DFT results

PBEsol predicts that B4 magnesium sulphide has a cell volume V (Z = 2) of 90.09 Å³ and a volume per atom of 22.52 Å³. r²SCAN predicts that Mg8ZnAl2 in No. 71 has a cell volume V of 455.4 Å³ and a number of atoms in the cell of 22. r²SCAN predicts that Ca2RuAg3O6 in C2/m has a cell volume V (24 atoms) of 359.6 Å³. WC predicts that SrC2 in C2/m has a cell volume V of 226.6 Å³, a number of atoms in the cell of 12 and a volume per atom of 18.89 Å³. r²SCAN gives NiPdSn in P21/m a cell volume V (6 atoms) of 93.72 Å³. r2SCAN+U gives Li2Ag3Ni2F10 in No. 139 a cell volume V of 421.3 Å³ and a number of atoms in the cell of 34. GAM predicts that Ga2Al4N3P3 in P3m1 has a cell volume V (Z = 1) of 186.3 Å³ and a volume per atom of 15.52 Å³. r²SCAN gives MgTiSe3 in No. 148 a cell volume V (hexagonal axes) of 667.2 Å³, a number of formula units Z of 6 and a volume per atom of 22.24 Å³. r2SCAN+rVV10 predicts that Co3P4 in No. 12 has a cell volume V (Z = 2) of 167.9 Å³. r²SCAN gives AlNbC2 in P63mc a cell volume V (8 atoms) of 104.6 Å³. r2SCAN+rVV10 predicts that KFeP in No. 129 has a cell volume V (Z = 2) of 157.0 Å³ and a volume per atom of 26.16 Å³. r2SCAN+rVV10 predicts that Mg2Zn5S7 in No. 160 has a cell volume V (hexagonal axes) of 849.0 Å³, a number of atoms in the cell of 42 and a volume per atom of 20.21 Å³. r²SCAN gives ZrNb3In2C2 in No. 156 a cell volume V (Z = 1) of 131.0 Å³. r²SCAN predicts that HfZr2C2 in No. 15 has a cell volume V of 309.6 Å³ and a number of atoms in the cell of 20. PBEsol predicts that ordered Sn0.5Ge0.5C in No. 38 (remark: doubtful: it relaxed to a cell whose proportions differ from the given one's by over 8%) has a cell volume V of 154.2 Å³ and a number of atoms in the cell of 8. r2SCAN+rVV10 gives ordered Mg0.5Zn0.5O in No. 166 a cell volume V (hexagonal axes) of 113.2 Å³ and a number of atoms in the cell of 12. SG4 predicts that dimolybdenum carbide in No. 164 has a cell volume V of 36.75 Å³ and a number of formula units Z of 1. r²SCAN predicts that Sc3Zr2 in No. 12 has a cell volume V of 484.0 Å³ and a number of formula units Z of 4. r²SCAN gives Ba2HfNbC2ON in Pmma a cell volume V of 283.4 Å³ and a number of atoms in the cell of 16. r²SCAN predicts that magnesium pyrovanadate in No. 12 has a cell volume V of 264.9 Å³, a number of atoms in the cell of 22 and a volume per atom of 12.04 Å³. PBEsol+D3(BJ) predicts that alpha-cristobalite SiO2 in P41212 has a cell volume V of 143.6 Å³ and a number of atoms in the cell of 12. PET-OMat-S+D3(BJ) (machine-learned potential) gives 15R-zinc(II) sulfide a cell volume V (hexagonal axes) of 584.3 Å³ and a number of atoms in the cell of 30. r²SCAN gives YScInN3 in No. 44 a cell volume V (Z = 2) of 155.6 Å³ and a volume per atom of 12.96 Å³. LDA predicts that La2YAlO6 in No. 148 has a cell volume V (hexagonal axes, 30 atoms) of 376.5 Å³ and a volume per atom of 12.55 Å³.